Calculated properties

Within r2SCAN meta-GGA, intermetallic MnAg₂Au (I4/mmm) is found to have a net magnetic moment of 0.00 μB per formula unit.
Within HSE06+D3, CuHS₄Ta₂ (Pmma) is found to have a net magnetic moment of 0.00 μB per formula unit.